Calculated properties

Ti4WIr3 (I4/mmm) (slab: large) was studied in RPBE (remark: −1.84 eV on another face), where its DFT-RPBE adsorption energy E_ads of F equals -1.108 eV.